Calculated properties

We ran PET-OMat-S (machine-learned potential) on CaO4V2 [Fd-3m, #227] and found that its lowest zone-centre optic mode frequency (negative when imaginary) is -83.33 cm⁻¹.
When RbNaZnS2 [C2/c] is calculated with GGA-PBEsol, the lowest zone-centre optic mode frequency (negative when imaginary) is 41.91 cm⁻¹.
When GaNi2Zn [P63/mmc, #194] is calculated with GGA-PBEsol, the lowest zone-centre optic mode frequency (negative when imaginary) is 80.84 cm⁻¹, the 300 K lattice-scattering resistivity in the basal plane is 8.697 μΩ cm, the phonon-limited resistivity along the c axis at 300 K is 14.84 μΩ cm, the electron-phonon coupling constant λ is 0.323 and the electronic MFP λe (T = 300 K) is 8.763 nm.
When BaPtSeO6 [P312] (on the lattice of BaPtTeO6) is calculated with r²SCAN, the lowest zone-centre optic mode frequency (negative when imaginary) is 79.46 cm⁻¹, the mean high-frequency relative permittivity is 4.437, the directionally averaged long-wavelength refractive index is 2.107 and the ne − no is -0.479.
When Ag2B [P63/mmc, #194] is calculated with MACE-MPA-0 (machine-learned potential), the lowest zone-centre optic mode frequency (negative when imaginary) is 38.50 cm⁻¹.
When Cr2MgO6Sn [R3, #146] (lattice fixed to that of MnCr2SnO6) is calculated with r²SCAN, the lowest zone-centre optic mode frequency (negative when imaginary) is 198.3 cm⁻¹.
We ran rVV10 on ordered HfS1.25Te0.75 [P3m1, #156] (lattice fixed to that of Ti4S5Te3) and found that its lowest zone-centre optic mode frequency (negative when imaginary) is 16.28 cm⁻¹.
We ran r²SCAN on chalcopyrite As2CdSn (+2% [110] uniaxial strain) and found that its lowest zone-centre optic mode frequency (negative when imaginary) is 45.03 cm⁻¹.
When CV2 [P-3m1, #164] (ε = +3% along [0001], all other strain components zero) is calculated with r²SCAN, the lowest zone-centre optic mode frequency (negative when imaginary) is 209.6 cm⁻¹.
When O8Ru3V [Immm, #71] is calculated with GGA-PBEsol, the lowest zone-centre optic mode frequency (negative when imaginary) is -325.8 cm⁻¹.
When Hg3Mg3Se5Te [P3m1, #156] is calculated with r²SCAN, the lowest zone-centre optic mode frequency (negative when imaginary) is 16.01 cm⁻¹.
We ran HSE on B3Mo [R-3m, #166] (+0.8% (0001) biaxial strain) and found that its lowest zone-centre optic mode frequency (negative when imaginary) is 262.5 cm⁻¹.